We ran r2SCAN+U on MgIn6WO12 in P-1 and found that its total spin moment is 0.00 μB/formula unit.
We ran r2SCAN on Au2InGaTe4 in I222 and found that its magnetic moment is 0.00 μB/formula unit.
We ran PBEsol on ThMnSe3 in Cmcm (remark: not the ground state) and found that its total magnetic moment per formula unit is 4.81 μB.
When Ta2Ru4ZnSn in P4/mmm is calculated with HSE06, the net moment per formula unit is 0.00 μB.
We ran PW91 on MnTe in R-3m and found that its total spin moment per formula unit is 0.00 μB.
We ran r2SCAN on Sr2CaSnSe4 in P4/mmm and found that its net moment per formula unit is 0.00 μB.
We ran r2SCAN on RuCuZn2 in I4/mmm and found that its net moment per formula unit is 0.00 μB.
When Lu2UO6 in P42/mnm is calculated with r2SCAN, the magnetic moment is 0.00 μB/formula unit.
When FeCoZn in I4mm is calculated with TM, the net magnetic moment is 4.16 μB per formula unit.
When L12 Fe3Pt is calculated with PBE, the magnetic moment is 8.51 μB/formula unit.
We ran r2SCAN on Ra3Ir2O9 in R-3c and found that its total spin moment per formula unit is 0.00 μB.
When Fe3CoPt2Ni2 in Pmmm is calculated with r2SCAN (remark: another spin order may be lower), the magnetic moment is 12.98 μB per formula unit.